DFT results

Sn$_3$TiS$_6$Te$_2$ in P3m1; rVV10; conventional cell volume (12 atoms): 299.1 Å³
InCl3 in P21/c; rev-vdW-DF2; conventional cell volume: 458.5 Å³; number of atoms in the cell: 16
Ag$_3$LiCl$_4$ in P$\bar{4}$3m; PBEsol+U; conventional cell volume: 192.5 Å³; number of formula units Z: 1
HfTiSe4 in C2/m; r2SCAN+D3(BJ); conventional cell volume: 283.0 Å³; number of atoms in the cell: 12